We ran PBEsol, fully quasi-harmonic on SmMo2Si2C [P4/mmm] and found that its PBEsol orientation-averaged coefficient of linear thermal expansion α at 300 K in the full quasiharmonic approximation is 7.8 10⁻⁶/K.

We ran PBEsol on LaCu6P2 [P4/mmm] and found that its PBEsol orientation-averaged coefficient of linear thermal expansion α at 300 K in the full quasiharmonic approximation is 16.1 10⁻⁶/K, its fraction of the positive thermal expansion canceled by negative-Grüneisen modes at 300 K (PBEsol) is 1 % and its bulk modulus at 0 K times the square of the mean linear thermal expansion coefficient at 300 K (PBEsol) is 25.0 J/(m³ K²).

When DySb [Fm-3m] is calculated with PBEsol, the PBEsol orientation-averaged coefficient of linear thermal expansion α at 300 K in the full quasiharmonic approximation is 10.6 10⁻⁶/K.

We ran PBEsol on YBe4Al4P8 [P-3m1] and found that its PBEsol orientation-averaged coefficient of linear thermal expansion α at 300 K in the full quasiharmonic approximation is 4.9 10⁻⁶/K and its fraction of the positive thermal expansion canceled by negative-Grüneisen modes at 300 K (PBEsol) is 31 %.

We ran PBEsol on MoCoB [Pnma] and found that its PBEsol orientation-averaged coefficient of linear thermal expansion α at 300 K in the full quasiharmonic approximation is 6.3 10⁻⁶/K and its fraction of the positive thermal expansion canceled by negative-Grüneisen modes at 300 K (PBEsol) is 0.0 %.

When MgPd6BBi [P4/nmm] is calculated with PBEsol, the PBEsol orientation-averaged coefficient of linear thermal expansion α at 300 K in the full quasiharmonic approximation is 13.2 10⁻⁶/K and the fraction of the positive thermal expansion canceled by negative-Grüneisen modes at 300 K (PBEsol) is 0.0 %.

We ran PBEsol, fully quasi-harmonic on elpasolite Cs2KVF6 and found that its PBEsol orientation-averaged coefficient of linear thermal expansion α at 300 K in the full quasiharmonic approximation is 41.3 10⁻⁶/K.

We ran PBEsol on Sr2Au3Ge5 [Ibam] and found that its PBEsol orientation-averaged coefficient of linear thermal expansion α at 300 K in the full quasiharmonic approximation is 18.5 10⁻⁶/K and its fraction of the positive thermal expansion canceled by negative-Grüneisen modes at 300 K (PBEsol) is 4 %.